DFT (r2SCAN) predicts that interstitial F in inverse spinel MgGa2O4 [Imma] (remark: with one O atom pushed out of its site, with the framework broken) has a binding energy of a single interstitial F atom of -1.45 eV.